Computed values

At the r²SCAN level, tetragonal Ag3 Ir1 O4 (space group P4_122) shows a unit-cell volume (Z = 4) of 432.0 Å³.

At the GGA-PBEsol level, trigonal Al1 Cu2 Ga1 O4 (space group P-3m1) shows a unit-cell volume of 83.18 Å³ and a number of atoms in the cell of 8.

At the HISS level, C40 TiSi2 (space group P6_222) shows a unit-cell volume (9 atoms) of 123.1 Å³.

According to r2SCAN+rVV10, monoclinic O2 Ta1 (space group C2/m) has a unit-cell volume of 273.1 Å³, a number of formula units Z of 8 and a volume per atom of 11.38 Å³.

According to PET-OMAD-S (machine-learned potential), triclinic Ge3 Si5 (space group P1) has a unit-cell volume of 151.3 Å³ and a number of formula units Z of 1.

At the MACE-MPA-0 (machine-learned potential) level, tetragonal Bi1 Ga1 Sn6 (space group P4/mmm) shows a unit-cell volume (8 atoms) of 217.1 Å³.

At the DFT-LDA level, rhombohedral Cl6 In1 Ti1 (space group R-3) shows a unit-cell volume (hexagonal axes, 24 atoms) of 521.0 Å³ and a volume per atom of 21.71 Å³.

According to r²SCAN, LaPd2In5 (space group Immm) has a unit-cell volume of 368.2 Å³ and a number of formula units Z of 2.

According to PW91, fluorite-type CoSi2 has a unit-cell volume of 155.6 Å³, a number of atoms in the cell of 12 and a volume per atom of 12.97 Å³.

At the GGA-PBEsol level, WNb2Ge2Si4 (space group C2/m) shows a unit-cell volume of 262.7 Å³ and a number of formula units Z of 2.

At the r2SCAN+rVV10 level, monoclinic O6 Sn1 Te2 (space group P2_1/c) shows a unit-cell volume (18 atoms) of 282.6 Å³ and a volume per atom of 15.70 Å³.

According to GGA-PBEsol, KSrBi (space group P4/nmm) has a unit-cell volume (6 atoms) of 267.5 Å³.

According to r²SCAN, monoclinic Ag2 Br4 Pb1 (space group C2/m) (remark: doubtful: it relaxed to a cell whose proportions differ from the given one's by over 8%) has a unit-cell volume of 443.0 Å³ and a number of formula units Z of 2.

At the r2SCANh level, monoclinic Ba2 O4 Ti1 (space group P2_1/c) shows a unit-cell volume (28 atoms) of 495.3 Å³.

At the r²SCAN level, tetragonal Ge1 Hf4 O16 Si1 Ti2 (space group P-4m2) shows a unit-cell volume (24 atoms) of 277.9 Å³.

According to r²SCAN, cubic Ir1 Mg1 Sc1 Si1 (space group F-43m) has a unit-cell volume (16 atoms) of 245.6 Å³ and a volume per atom of 15.35 Å³.

According to r²SCAN, tetragonal Be1 P2 Si1 (space group P-4m2) has a unit-cell volume (4 atoms) of 66.56 Å³.

According to GGA-PBE, Mg3ZnO4 (space group I4/mmm) has a unit-cell volume (32 atoms) of 311.8 Å³.

At the PBE+D3(BJ) level, monoclinic Cu1 O2 Sn1 (space group Pm) shows a unit-cell volume (4 atoms) of 56.23 Å³.

According to PET-MAD-S 1.6 (machine-learned potential), rhombohedral Hg1 Pb1 S2 (space group R-3m) has a unit-cell volume (hexagonal axes, 12 atoms) of 285.8 Å³ and a volume per atom of 23.82 Å³.

At the BEEF-vdW level, alpha-Li3Sb shows a unit-cell volume of 157.0 Å³ and a number of atoms in the cell of 8.

According to r2SCAN+rVV10, In5Sb3S3 (space group Pmm2) has a unit-cell volume (Z = 1) of 356.5 Å³.

According to MACE-MPA-0 (machine-learned potential), Hf2AuAl3 (space group R-3m) has a unit-cell volume (hexagonal axes) of 315.1 Å³ and a number of formula units Z of 3.

At the GGA-PBE level, SnGe2S3 (space group Immm) shows a unit-cell volume of 260.7 Å³ and a number of atoms in the cell of 12.